{"formula": "BaHfSbBi", "sg": "R3m", "xc": "PBE", "mean density of states in a window of roughly ±0.2 eV centred on E_F [states/eV per atom]": 0.238, "⟨v_F⟩ [10⁵ m/s]": 5.630}
{"formula": "SrAc2S2F4", "sg": "I4/mmm", "xc": "HSE06", "calculated min. direct gap [eV]": 3.13}
{"formula": "α-Bi2O3", "sg": "P21/c", "case": "no spin", "xc": "r2SCAN", "calculated density [g/cm³]": 9.08, "cohesion energy [eV atom⁻¹]": 3.87, "observed": "Bi2O3 (P21/c): cohesive energy = 3.61 eV per atom (heats of formation); Bi2O3 (bismite, P21/c): density = 9200 kg/m³ (298 K)"}
{"formula": "3R-CaGe2", "xc": "r2SCAN", "remark": "doubtful", "electrical resistivity at 300 K [μΩ cm]": 54}